Calculated properties

Li2BaY4Te6 in P3m1
functional: r2SCAN
modulus of elasticity in shear: 25 GPa
modulus of elasticity in tension: 63 GPa

ZrPbTe in P4/nmm
functional: r2SCAN
remark: doubtful: it includes the strain energy of another functional's geometry
formation energy per atom: -0.61 eV/atom

Fe3TeO8 in P2, for T = 300 K
functional: r2SCAN+U
frequency below which phonons contribute 50% of κL: 80 cm⁻¹
frequency below which phonons contribute 90% of κL: 207 cm⁻¹

TiCr3Al2C2 in P3m1
functional: r2SCAN
max. atomic-sphere spin moment ms: 1.44 Bohr magnetons

PbSO3 in P21/m, electrons
functional: HSE06 + SOC
maximum S²σ/τ at room temperature: 11 ×10¹⁰ W/(m K² s)
maximum S²σ/τ at 600 K: 27 ×10¹⁰ W/(m K² s)
maximum S²σ/τ at 900 K: 37 ×10¹⁰ W/(m K² s)

SbPS4 in P-1
functional: r2SCAN+rVV10
effective mass of electrons normal to the (100) plane: 0.89 m_e
b-axis electron effective mass: 3.5 m_e
electron effective mass along c: 25 m_e

CaZn2As2 in P-3m1, antisite zinc on the arsenic sublattice (Zn_{As})
functional: r2SCAN with HSE06 band edges
(+/0) CTL above the VBM: 0.32 eV
(+/0) CTL below the CBM: 0.97 eV
(0/-) CTL above the VBM: 0.56 eV
(0/-) CTL below the CBM: 0.72 eV
(-/2-) CTL above the VBM: 0.93 eV
(-/2-) CTL below the CBM: 0.36 eV

Ba5Sn in P4/mmm, same cell size and shape as Ba5Ga
functional: PBEsol
elastic modulus C44: 9.67 GPa
Poisson's ratio (Hill): 0.238
speed of sound (longitudinal, polycrystalline): 2.186 km s⁻¹
transverse sound velocity vt of the polycrystalline aggregate: 1.282 km s⁻¹
elastic Debye temperature θD: 116.0 K

MgHfNi2 in P4/mmm
functional: r2SCAN
free-carrier plasma frequency: 5.76 eV
rms Fermi velocity ⟨v_F²⟩^(1/2): 5.67 ×10⁵ m/s
ρλ: 8.59 ×10⁻¹⁶ Ω m²
lowest plasma frequency ωp: 5.68 eV
ħω_p (max): 5.94 eV
ρ × λ (best axis): 7.60 ×10⁻¹⁶ Ω m²

Cs3AgPb2Br9 in P-3m1
functional: r2SCAN+rVV10
electronic DOS at the Fermi energy: 0.32 per eV per atom

alluaudite-type NaFe3(PO4)3
functional: HSE06
magnitude of the largest Fe magnetic moment within atomic spheres: 4.04 Bohr magnetons

Rb2AuF in R-3m
functional: HSE06+BSE
binding energy of the first direct exciton: 0.973 eV
excitation energy of the lowest-lying bright excitonic state: 2.154 eV

NbMo7 in Im-3m
functional: HSE06
DOS within ~0.2 eV of EF: 0.414 states/eV per atom

AuCrS2 in R-3m, at 600 K
functional: r2SCAN
lattice contribution to the thermal conductivity parallel to a: 8.7 W/m·K
κL,b: 8.7 W/m·K
κL along c: 12 W/m·K

Pd7Pt2Bi2 in Imm2
functional: r2SCAN
absorption cross section per unit volume of a small sphere in water from 400 to 700 nm: 16 μm²/μm³
absorption cross section per unit volume of a small sphere in water from 700 to 1350 nm: 3.6 μm²/μm³

Sc12Ni6Al in Im-3
functional: r2SCAN
scandium 3d density of states at the Fermi energy per eV per scandium atom: 0.93
nickel 3d density of states at the Fermi energy per eV per nickel atom: 0.38
aluminum 3p density of states at the Fermi energy per eV per aluminum atom: 0.37

W3MoTe6Se2 in P-6m2
functional: r2SCAN + SOC
conduction-electron spin splitting: 17 meV

TiW7 in P-4m2, titanium-site zirconium (Zr_{Ti}), 1 in every 4 substituted
functional: r2SCAN
substitution energy: 0.79 eV

MgTiPd in P4/nmm
functional: r2SCAN
formation energy per atom: -0.49 eV/atom

Sr2Mg2Pd in C2/c
functional: r2SCAN
interband contribution to ε2 at 3 eV: 4.9
interband contribution to ε2 at 5 eV: 2.1

Fe9Ti3O16 in P-1
functional: r2SCAN+U
E_hull: 10 meV per atom
calculated density: 4.84 g/cc

a-W52Zr48 (at.%)
functional: r2SCAN
remark: a learned potential made the glass
DC electrical resistivity at room temperature in the Kubo–Greenwood formalism: 151 μΩ-cm

CuIn2Se4 in I-4
functional: r2SCAN+rVV10
elastic constant C11: 49.8 GPa
elastic constant C12: 35.4 GPa
elastic constant C13: 32.4 GPa
elastic constant C33: 49.4 GPa
elastic constant C44: 19.7 GPa
elastic constant C66: 20.3 GPa

IrPt3Ge4 in Pm
functional: r2SCAN
modulus of elasticity in shear: 70.3 GPa
modulus of elasticity in tension: 186 GPa
Poisson ratio: 0.32
calculated density: 13.8 g/cc
B: 172 GPa
universal elastic anisotropy index: 0.25